formula & symmetry & method & remark & result \\
\hline
La4Ga3 & R-3 & DFT-PBEsol & - & cell volume V (hexagonal axes) 1104 Å³; number of formula units Z 6 \\
monoclinic nickel tungstate (NiWO$_4$) & #13 & SevenNet-l3i5 (machine-learned potential) & not the ground state & cell volume V (12 atoms) 134.9 Å³; volume per atom 11.24 Å³ \\
monoclinic Co$_2$NiRuSi$_8$ & #8 & MACE-MPA-0 (machine-learned potential) & - & cell volume V 326.6 Å³; number of formula units Z 2 \\
Sr2Mg2Ag2Si3Ge & C2 & DFT-PBEsol & - & cell volume V 414.1 Å³; number of atoms in the cell 20; volume per atom 20.70 Å³ \\